Simulation summary

film of triclinic HfZrO₄(001) [baddeleyite (001)] on AlGaN₂(100) [wurtzite (11-20)] | r²SCAN+rVV10 | work of separation W_sep 3.62 J/m² | minimum interfacial distance 1.78 Å | interface dipole Δ 0.481 eV
film of Pt(100) on TiN(100) | r²SCAN+rVV10 | work of separation W_sep 2.99 J/m² | minimum interfacial distance 2.28 Å | contact potential difference Φ(Pt) − Φ(TiN) 3.00 eV
Ag(111)/Ta₂C(0001) interface | r²SCAN+rVV10 | work of separation W_sep 3.24 J/m² | work of adhesion (capped at twice the metal surface energy) 2.48 J/m² | equilibrium contact angle 0 ° | separation between the metal and substrate slabs 2.41 Å
TiN(001)/Al-ended AlB₂(0001) interface | r²SCAN+rVV10 (remark: this method failed its lab check) | work of separation W_sep 1.51 J/m² | work of adhesion (capped at twice the metal surface energy) 1.51 J/m² | equilibrium contact angle 99 °
film of AlAs(111)A on Sb₂TeSe₂(0001) | r²SCAN+rVV10 | work of separation W_sep 0.69 J/m² | minimum interfacial distance 2.59 Å
film of AlInN₂(100) [wurtzite (11-20)] on RuP₂(010) | r²SCAN+rVV10 | work of separation W_sep 2.27 J/m² | minimum interfacial distance 1.69 Å | interface dipole Δ -0.52 eV
I41/a BaMoO4(001) on F-43m CdS(110), fit 2 | r²SCAN+rVV10 | work of separation W_sep 0.561 J/m² | minimum interfacial distance 2.34 Å | interface dipole Δ -0.880 eV
R-3m KErS2(0001) on P63/mmc MoTe2(0001) | r²SCAN+rVV10 | work of separation W_sep 0.212 J/m² | minimum interfacial distance 3.46 Å | interface dipole Δ -1.85 eV
Fm-3m SrTe(100) on I4/mcm Ba3SiO5(001) | r²SCAN+rVV10 | work of separation W_sep 0.59 J/m² | minimum interfacial distance 2.30 Å | interface dipole Δ 2.40 eV
I4/mcm SrS2(112) on P-4m2 Ga2AsP(001) [zincblende (100)] | r²SCAN+rVV10 | work of separation W_sep 0.97 J/m² | minimum interfacial distance 2.30 Å | interface dipole Δ -1.14 eV
film of TiO₂(100) [P4₂/mnm] on NbO₂(100) | r²SCAN+rVV10 | work of separation W_sep 1.13 J/m² | minimum interfacial distance 1.97 Å | interface dipole Δ 1.39 eV
film of ZnTe(110) on SrZnO₂(001) | r²SCAN+rVV10 | work of separation W_sep 1.17 J/m² | minimum interfacial distance 1.96 Å | interface dipole Δ 1.25 eV
I4/m Ti5Te4(110) on Fm-3m SrO(100) | r²SCAN+rVV10 (remark: this method failed a lab check: work of separation) | work of separation W_sep 0.771 J/m²
Fm-3m Cu(111) on R-3m Sb(0001) | r²SCAN+rVV10 | work of separation W_sep 1.41 J/m² | minimum interfacial distance 2.67 Å | contact potential difference Φ(Cu) − Φ(Sb) 0.712 eV
P6/mmm TaB2(0001) on R-3 ZnSnF6(01-12) | r²SCAN+rVV10 (remark: this method failed a lab check: work of separation) | work of separation W_sep 2.42 J/m²
P42/mmc PtS(101) on P42/mnm SnO2(100), fit 2 | r²SCAN+rVV10 | work of separation W_sep 0.660 J/m² | minimum interfacial distance 1.62 Å | interface dipole Δ -0.743 eV
Cmce Ba5Sb4(100) on P42/mnm MgF2(100) | r²SCAN+rVV10 | work of separation W_sep 0.77 J/m² | minimum interfacial distance 2.57 Å | interface dipole Δ -0.21 eV
film of TiRu(110) on Rh₂P(110) | r²SCAN+rVV10 | work of separation W_sep 4.20 J/m² | minimum interfacial distance 2.45 Å | contact potential difference Φ(TiRu) − Φ(Rh₂P) -0.40 eV
P63/mmc WS2(0001) on P-62m SrP(10-10) | r²SCAN+rVV10 | work of separation W_sep 0.70 J/m² | minimum interfacial distance 2.97 Å | interface dipole Δ 1.67 eV
film of AuZn(100) on ScAlN₂(010) [wurtzite (10-10)] | r²SCAN+rVV10 (remark: this method failed a lab check: work of separation) | work of separation W_sep 2.21 J/m²
Cu₃Au(111)/NaF(001) interface | r²SCAN+rVV10 (remark: this method failed a lab check: a work of adhesion's change between two substrates) | work of separation W_sep 0.38 J/m² | work of adhesion (capped at twice the metal surface energy) 0.38 J/m² | equilibrium contact angle 140 °
Ga(010)/C-ended W₂C(110) interface | r²SCAN+rVV10 | work of separation W_sep 2.05 J/m² | work of adhesion (capped at twice the metal surface energy) 2.05 J/m² | equilibrium contact angle 57 ° | separation between the metal and substrate slabs 1.87 Å
film of Si(110) on SiC₂N₄(110) | r²SCAN+rVV10 | work of separation W_sep 0.88 J/m² | minimum interfacial distance 1.85 Å | interface dipole Δ 0.61 eV
film of ScN(100) on SrO(100) | r²SCAN+rVV10 | work of separation W_sep 0.572 J/m² | minimum interfacial distance 2.14 Å | interface dipole Δ 1.28 eV